DFT results

According to r2SCAN+U, Sr6YFe(BO3)6 in R-3 (at 600 K) has a cubic forces at classical thermal displacements percent of harmonic of 19, a four phonon percent of heat carrying phonons scattering of 17 and a tunnelling percent of conductivity of 45. At the r2SCAN level, Zr$_2$Ga in #194 shows a field gradient Vzz (Ga) of 1.62 ×10²¹ V/m², a field gradient's asymmetry (Ga) of 0.00, a quadrupole coupling size (Ga) of 6.69 MHz and a highest NQR line (Ga) of 3.35 MHz. According to HSE06, C$_9$H$_6$N$_2$O$_5$ in #2 has a calculated least direct gap of 2.98 eV and a calculated band gap with spin-orbit coupling of 2.92 eV. At the r2SCAN+rVV10 level, rubidium calcium tribromide in #62 shows a mean phonon frequency (Rb) of 65 cm-1, a mean phonon frequency (Ca) of 182 cm-1 and a mean phonon frequency (Br) of 85 cm-1. At the r2SCAN level, Zr5Si2Te in I4/mcm shows a unscreened plasma energy of free electrons of 2.61 eV, a lowest plasmon of 17.63 eV, a sunlight absorbed by an opaque piece of 48 %, a daylight through a 10 nm film of 27 %, a width of hyperbolic range of 0.00 eV and a mean interband ε2 from 800 to 2500 nm of 32. According to r2SCAN, Zr$_6$CoGe$_2$ in #189 has a plasma frequency of 3.14 eV, a rms Fermi velocity of 2.55 ×10⁵ m/s, a resistivity times mean free path of 13.6 ×10⁻¹⁶ Ω m², a lowest plasma frequency of 2.40 eV, a highest plasma frequency of 4.25 eV and a resistivity times mean free path along best axis of 7.86 ×10⁻¹⁶ Ω m². At the HSE06 level, TlCuSbBr$_6$ in #5 shows a sizes of the largest moments within atomic spheres (Cu) of 0.57 μB. At the r2SCAN+rVV10 level, CsBiGeS$_4$ in #14 shows a shear modulus of 13.2 GPa, a Young's modulus of 32.6 GPa, a Poisson ratio of 0.24, a density of 4.55 g/cm³, a hydrostatic bulk modulus of 20.6 GPa and a universal anisotropy index of 1.2. When CsBiGeS4 (monoclinic) is measured, the density is 4.482 g/cm³ (153 K, calculated from X-ray cell).